Task: estimate the PBEsol result for hexagonal Laves phase TaFe₂.
Answer: volume of the unit cell 148.0 Å³, number of formula units Z 4 and volume per atom 12.33 Å³

Q: What does PBE give for the scandium aluminum nitride ScAlN₂ (space group R3̄m)?
A: The volume of the unit cell (hexagonal axes) is 119.9 Å³ and the number of formula units Z is 3.

Task: estimate the PBEsol result for the indium zinc hydride InZnH₃ (space group Pm3̄m).
Answer: cell volume V (5 atoms) 54.45 Å³ and volume per atom 10.89 Å³

Q: What does PET-OMAD-S (machine-learned potential) give for the Zr-W-Pt compound Zr₆WPt (space group I4/mmm)?
A: The volume of the conventional unit cell (Z = 2) is 320.4 Å³.